Computed values

G0W0 from HSE06 gives CoCrF6 (space group I4/m) (start: HSE06) a HSE06+G0W0 band gap of 4.04 eV, a G0W0/HSE06 lowest spin-allowed direct bandgap of 4.10 eV, a CBM spin splitting ΔE_CBM (G₀W₀/HSE06) of 3.98 eV and an exchange splitting of the valence band maximum from G0W0 on top of HSE06 of 2.14 eV.
G0W0 from HSE06 predicts that Na3Ni3PtO8 (space group C2/m) (start: HSE06) has a HSE06+G0W0 band gap of 1.74 eV, a G0W0/HSE06 lowest spin-allowed direct bandgap of 2.15 eV, a CBM spin splitting ΔE_CBM (G₀W₀/HSE06) of 0.58 eV and an exchange splitting of the valence band maximum from G0W0 on top of HSE06 of 0.16 eV.
G0W0 from HSE06 gives CaFe2Se4 (space group I422) (start: HSE06) a HSE06+G0W0 band gap of 2.21 eV.